{"formula": "BaHBrCl", "sg": "Pm, no. 6", "case": "biaxial ε∥ = -1%, (001) plane", "xc": "r²SCAN", "static dielectric constant κ": 8}